First-principles data

PBEsol run on NaLiTiTeO6 [R3] finished: volume of the conventional unit cell (hexagonal axes) = 355.9 Å³, number of formula units Z = 3
r2SCAN run on trigonal Ca6PtI10 [P-3m1, trigonal] finished: unit cell volume (Z = 1) = 682.0 Å³
WC run on LuGa3Al2 [P-3m1] finished: unit cell volume (Z = 1) = 107.3 Å³
PBE+D3(BJ) run on monoclinic AlB2N2P [Cm, monoclinic] finished: volume of the conventional unit cell = 268.6 Å³, number of atoms in the cell = 24, volume per atom = 11.19 Å³
PBEsol run on MgCd2Te3 [Imm2] finished: cell volume V = 407.2 Å³, number of formula units Z = 2
r2SCAN run on monoclinic GeSi2N4 [Pm, monoclinic] finished: cell volume V (14 atoms) = 154.2 Å³, volume per atom = 11.01 Å³
r2SCAN+rVV10 run on tetragonal LiCu2VSe4 [P-42m, tetragonal] finished: volume of the conventional unit cell (Z = 1) = 184.2 Å³, volume per atom = 23.02 Å³
r2SCAN+rVV10 run on rhombohedral Rb3Sc3USe8 [R-3m, rhombohedral] finished: cell volume (hexagonal axes) = 1321 Å³, number of atoms in the cell = 45, volume per atom = 29.36 Å³
PBEsol run on monoclinic SnGe3Si2N8 [Pm, monoclinic] finished: conventional cell volume = 171.9 Å³, number of atoms in the cell = 14
rev-vdW-DF2 run on LiZnPSe4 [I-4] finished: volume of the conventional unit cell = 347.0 Å³, number of formula units Z = 2
r2SCAN+D4 run on monoclinic MoO2Br2 [Cc, monoclinic] finished: unit cell volume (Z = 4) = 454.0 Å³
r2SCAN+rVV10 run on hexagonal La2Cu2Br [P-6m2, hexagonal] finished: unit cell volume = 127.4 Å³, number of atoms in the cell = 5
r2SCAN run on orthorhombic MgLaNO [Pmc2_1, orthorhombic] finished: unit cell volume (Z = 2) = 130.6 Å³
r2SCAN+U run on orthorhombic MgCoMnO4 [Imma, orthorhombic] finished: unit cell volume = 292.0 Å³, number of atoms in the cell = 28
r2SCAN run on Cr3Si-type Mo3Si finished: cell volume V = 116.6 Å³, number of atoms in the cell = 8
PBEsol run on NiO [P42/mmc] finished: volume of the unit cell = 38.31 Å³, number of formula units Z = 2
r2SCAN run on rock-salt LiBr [Fm-3m, cubic] finished: conventional cell volume (8 atoms) = 164.6 Å³
rVV10 run on YIn2Al [P4/mmm] finished: cell volume = 94.50 Å³, number of formula units Z = 1
HSE06 run on VNb2Mo5 [I4/mmm] finished: unit cell volume = 249.4 Å³, number of formula units Z = 2
PBEsol run on orthorhombic Sr3Ca3Au2Hg2 [Amm2, orthorhombic] finished: volume of the conventional unit cell = 606.4 Å³, number of formula units Z = 2
r2SCAN run on Cd4HgSe5 [I-4m2] finished: volume of the conventional unit cell = 579.8 Å³, number of formula units Z = 2, volume per atom = 28.99 Å³
WC run on tetragonal MgZnSi2P4 [I-4, tetragonal] finished: cell volume V = 316.3 Å³, number of atoms in the cell = 16
r2SCAN run on orthorhombic Sc6Ru3Rh2 [Immm, orthorhombic] finished: unit cell volume = 389.0 Å³, number of formula units Z = 2
vdW-DF-C09 run on orthorhombic ordered Sn1.5Ge0.5C [Imm2, orthorhombic] finished: unit cell volume = 241.2 Å³, number of atoms in the cell = 12
r2SCAN run on orthorhombic WMoO5 [Pmma, orthorhombic] finished: conventional cell volume (14 atoms) = 168.0 Å³
r2SCAN run on tetragonal Cs2MgPbAs2 [P-4m2, tetragonal] finished: cell volume (Z = 1) = 211.0 Å³, volume per atom = 35.17 Å³
r2SCANh run on rhombohedral ZnAlSbTe [R3m, rhombohedral] finished: conventional cell volume (hexagonal axes) = 346.9 Å³, number of atoms in the cell = 12
r2SCAN run on rhombohedral SrMo6Se8 [R-3, rhombohedral] finished: unit cell volume (hexagonal axes, Z = 3) = 980.1 Å³
r2SCAN+rVV10 run on monoclinic Ir2WO7 [P2_1/c, monoclinic] finished: unit cell volume = 436.0 Å³, number of formula units Z = 4, volume per atom = 10.90 Å³
HSE06 run on tetragonal Si4C3Ge [I-42m, tetragonal] finished: unit cell volume (16 atoms) = 199.4 Å³
r2SCAN+rVV10 run on Sb8S3 [R-3m] finished: cell volume (hexagonal axes, 33 atoms) = 918.4 Å³
r2SCAN run on tetragonal Al4PAs2Sb [I-4, tetragonal] finished: cell volume (16 atoms) = 379.8 Å³, volume per atom = 23.74 Å³